Simulation summary

With DFT-r2SCAN, we obtain for Ga2 Ni1 Ru1 [Fm-3m] an interband ε2 (0.5 eV) of 46, an interband ε2 (0.75 eV) of 29, an interband ε2 (1 eV) of 22, an interband ε2 (1.25 eV) of 19, an interband ε2 (1.5 eV) of 17 and an interband ε2 (2 eV) of 17. Calculations on ordered YSe0.25S0.75 [P63/mmc] with DFT-r2SCAN yield a nearest neighbours (Y–S) of 2.72 Å and a nearest neighbours (Y–Se) of 2.94 Å.